Calculated properties

1. SrSnSi3O9 [P-6c2], F on O's site, site 12l at 0.09 0.4 0.11: r2SCAN with HSE06 band edges (-/+) CTL above the VBM 4.50 eV, (-/+) CTL below the CBM 1.23 eV
2. sinoite (Si2N2O), N–vacancy defect pair (N_O–V_O): HSE (2-/-) CTL above the VBM 6.24 eV, (2-/-) CTL below the CBM 0.36 eV